Computed values

Calculations on orthorhombic Sb2Se3 (space group Pnma) with r2SCAN + SOC yield a valence spin splitting of 0.00 meV, a valence spin splitting coefficient α of 0.00 eV Å, a conduction spin splitting of 0.00 meV and a conduction spin splitting coefficient α of 0.00 eV Å.

Calculations on Ba4Sr2Sn3Tc3O18 (space group P4/mmm) with DFT-HSE06 yield a largest atomic moment of 1.57 μB, a magnetisation of 0.00 T and a lead of parallel spins over the best other order of -318 meV per magnetic atom.

With r2SCAN+rVV10, we obtain for hexagonal Ba3As2P (space group P-62m) an energy above hull of 9 meV/atom, a cohesive energy of 4.01 eV/atom and a density of 4.72 g/cm³.

With DFT-r2SCAN, we obtain for triclinic Ca2Ag5F12 (space group P-1) an elastic constant (C44) of 19.3 GPa, an elastic constant (C55) of 18.1 GPa, an elastic constant (C66) of 8.0 GPa, an elastic constant (C14) of 4.5 GPa, an elastic constant (C15) of 23.8 GPa and an elastic constant (C16) of 6.4 GPa.

Calculations on Sr2Au4In3Sn (space group P-4m2) with DFT-r2SCAN yield an electrons per atom (filled shells, Au 5d) of 9.7, a band centre from the Fermi level (filled shells, Au 5d) of -4.90 eV, an electrons per atom (filled shells, In 5s) of 1.5, a band centre from the Fermi level (filled shells, In 5s) of -5.63 eV, an electrons per atom (filled shells, In 5p) of 2.5 and a band centre from the Fermi level (filled shells, In 5p) of -2.83 eV.

With r2SCAN+U, we obtain for triclinic SrMn2(P2O7)2 (space group P-1) (temp. 600 K) a frequency below which heat is carried in 100 nm grains (50%) of 84 cm-1 and a frequency below which heat is carried in 100 nm grains (90%) of 480 cm-1.

With r2SCAN+D3(BJ)+SOC, we obtain for neutral antisite arsenic on the phosphorus sublattice (AsP) (site 5 of 6) in monoclinic Nb4AsP3 (space group Cm) (32-atom cell, μ_i = μ_i(pure element)) (remark: doubtful: it includes the strain energy of another functional's geometry) a formation energy of 0.62 eV.

With DFT-r2SCAN, we obtain for hexagonal MoNi5 (space group P-62m) (at 10 gigapascals) a change in volume of -3.691 %.

Calculations on monoclinic La5As2O10Br (space group C2/m) with DFT-r2SCAN yield a field gradient Vzz (As) of -25.5 ×10²¹ V/m², a field gradient's asymmetry (As) of 0.18, a quadrupole coupling size (As) of 192 MHz, a highest NQR line (As) of 96.3 MHz, a field gradient Vzz (Br) of 7.75 ×10²¹ V/m² and a field gradient's asymmetry (Br) of 0.74.

With DFT-r2SCAN, we obtain for A15 Mo3Ge (space group Pm-3n) a mean linear thermal expansion (1000 K) of 7.0 ppm/K and a mean linear thermal expansion (1300 K) of 7.1 ppm/K.

With r2SCAN, for the best-conducting or the mean polarisation, we obtain for Cs14Rb4O7 (space group P-3) (wavelength: 633, thickness: 10) an energy of the lowest plasmon for the best-conducting or the mean polarisation of 1.23 eV and a photon energy at which transitions between bands give an ε2 of 1 for the best-conducting or the mean polarisation of 0.50 eV.

With r2SCAN+rVV10, we obtain for monoclinic CsAgLaBr6 (space group C2) a mean Bader basin volume (Cs) of 39.9 Å³, a mean Bader basin volume (Ag) of 18.7 Å³, a mean Bader basin volume (La) of 22.3 Å³ and a mean Bader basin volume (Br) of 40.5 Å³.

With DFT-PBEsol, we obtain for In3AlP2Sb2 (space group Cm) a lattice constant a of 15.96 Å, a lattice constant b of 4.299 Å, a lattice constant c of 14.88 Å, a density of 4.966 g/cm³, a mean distance to the nearest neighbour of 2.555 Å and a β of the conventional cell of 117.5 °.

Calculations on KCl with DFT (LDA) yield a longitudinal speed of sound of 4.26 km/s, a transverse speed of sound of 2.31 km/s and a Debye temperature of 240 K. Experimentally, it has a longitudinal speed of sound of 3.88 km/s (sylvite, isotropic polycrystal average), a transverse speed of sound of 2.18 km/s (sylvite, isotropic polycrystal average) and a Debye temperature of 227 K (298 K, calorimetric, room temperature fit).

Calculations on monoclinic C4H12AgCsN2O8S4 (space group C2/c) with r2SCAN+rVV10 shifted to the HSE06 gap yield an onset of direct absorption at 1 per μm of 6.47 eV, a calculated onset above band gap of 0.55 eV, an onset of direct absorption at 10 per μm of 7.10 eV, a direct absorption at 589 nm of 0.00 per μm and an efficiency of an ideal solar cell 0.5 μm thick by direct absorption of 0.0 %.

Calculations on monoclinic ScSnF7 (space group P2_1) with DFT-r2SCAN yield a mean Bader basin volume (Sc) of 8.1 Å³, a mean Bader basin volume (Sn) of 9.2 Å³ and a mean Bader basin volume (F) of 14.1 Å³.

Calculations on monoclinic Sr5N2Se2 (space group C2/m) with r2SCAN+rVV10 yield a vibrational free energy (50 K) of 30 meV/atom, a vibrational free energy (100 K) of 25 meV/atom, a vibrational free energy (200 K) of 4 meV/atom, a vibrational free energy (298 K) of -28 meV/atom, a vibrational free energy (600 K) of -169 meV/atom and a vibrational free energy (1000 K) of -415 meV/atom.

Calculations on orthorhombic Al2PAs (space group Pmn2_1) with GFN1-xTB (tight binding) yield a shear modulus (Hill average) of 33.39 GPa, a Young's modulus (Hill average) of 86.21 GPa, a Poisson's ratio (Hill average) of 0.291, a Vickers hardness (empirical estimate) of 5.041 GPa, a longitudinal speed of sound in a polycrystal of 6.051 km/s and a transverse speed of sound in a polycrystal of 3.285 km/s.

With Boltzmann equation in r2SCAN, with Sc's mass set to 300, we obtain for orthorhombic NaScCl4 (space group Pbcn) (temperature: 300, grain: 20, mass of: Sc, mass: 300.0) a share of the lattice thermal conductivity that is tunnelling between modes at 300 K by the Boltzmann equation in r2SCAN, with one element's mass changed of 26.43 %, a share of the heat-carrying phonons' scattering that is by four-phonon collisions at 300 K by the Boltzmann equation in r2SCAN, with one element's mass changed of 13.9 %, a free path beyond which half of the heat is carried at 300 K by the Boltzmann equation in r2SCAN, with one element's mass changed of 14.4 nm, a lattice thermal conductivity along a at 300 K by the Boltzmann equation in r2SCAN, with one element's mass changed of 0.56 W/(m K), a lattice thermal conductivity along b at 300 K by the Boltzmann equation in r2SCAN, with one element's mass changed of 0.50 W/(m K) and a lattice thermal conductivity along c at 300 K by the Boltzmann equation in r2SCAN, with one element's mass changed of 0.85 W/(m K).

With DFT-r2SCAN, we obtain for monoclinic Hf3Pt2Ni (space group P2_1/m) a density of states within about 0.4 eV of the Fermi level of 0.638 states/eV per atom.

With DFT-r2SCAN, we obtain for tetragonal Ta3MoMn2 (space group P4/mmm) a sizes of spin moments (with spin-orbit coupling, Mn) of 0.12 μB and a net spin moment (with spin-orbit coupling) of 0.20 μB per formula unit.

Calculations on C13H10O4 (space group P-1) with DFT-HSE06 yield a calculated least direct gap of 2.92 eV and a calculated band gap with spin-orbit coupling of 2.86 eV.

With DFT-r2SCAN, we obtain for a neutral S vacancy in Sn2P2S6 (space group Pc) (site 2a at 0.56 0.23 0.96, S-rich) a formation energy of 1.08 eV.

With DFT (LDA), we obtain for monoclinic Al2TeSSe (space group Cc) a calculated band gap of 2.31 eV.

Calculations on rhombohedral BaNi2Zn (space group R-3m) with DFT-r2SCAN yield a states at the Fermi level per eV per atom of its element (Ba 5d) of 0.47, a states at the Fermi level per eV per atom of its element (Ni 3d) of 0.69 and a states at the Fermi level per eV per atom of its element (Zn 3d) of 0.018.

With DFT-HSE06, we obtain for monoclinic In2GaAlP4 (space group Cm) a density of 4.079 g/cm³, a mean distance to the nearest neighbour of 2.413 Å, a lattice constant a of 13.30 Å, a lattice constant b of 4.012 Å, a lattice constant c of 6.972 Å and a β of the conventional cell of 99.87 °.

With r2SCANh, we obtain for tetragonal Mg15Sn16GeP32 (space group I-4) a calculated band gap of 0.81 eV.

With r2SCAN with HSE06 band edges, we obtain for an aluminum-for-silicon substitution (AlSi) in monoclinic HfSnSi2O7 (space group C2) (in the growth regime where the defect forms most readily) a formation energy with Fermi level at valence band top (charge +1) of -0.67 eV and a formation energy with Fermi level at valence band top (charge -1) of 1.62 eV.

Calculations on orthorhombic Sc2AuSe (space group Cmcm) with DFT-r2SCAN yield a states at the Fermi level of 0.46 per eV per atom.

With DFT-r2SCAN, we obtain for hexagonal TmPtP(0001) (space group P-6m2) (terminated by half a plane of Tm, with PtP beneath) an outer atoms move out from slab middle (Tm) of -0.43 Å.

Calculations on rhombohedral Bi5Al3Cl12 (space group R-3c) with r2SCAN+rVV10 yield an isochoric specific heat at 298 K of 0.295 J/(g K).

With r2SCAN shifted to the HSE06 gap, we obtain for Ca2CePuN4 (space group P2/m) a refractive index at 589 nm (nearly perpendicular to the bc plane) of 2.78, a refractive index at 589 nm (at 6° from c) of 3.32 and a refractive index at 589 nm (along b) of 4.33.